{"compound": "Ir6Hf3Mg2Li", "space_group": "Immm, No. 71", "method": "r2SCAN", "volume of the unit cell [Å³]": 376.5, "number of atoms in the cell": 24}
{"compound": "Ga4AsN3", "space_group": "P-43m", "method": "GFN1-xTB (tight binding)", "volume of the unit cell (Z = 1) [Å³]": 121.7}